{"compound": "Li2Cd3Cl8", "space_group": "No. 12", "method": "an optimally tuned hybrid (PBE-based)", "short-range HFX fraction α_SR (tuned) [%]": 45.1, "spread of the Wannier function used for tuning [Å²]": 1.39}
{"compound": "Ba4Al6O13", "space_group": "C2", "method": "an optimally tuned hybrid (PBE-based)", "short-range HFX fraction α_SR (tuned) [%]": 29.4, "spread of the Wannier function used for tuning [Å²]": 1.30}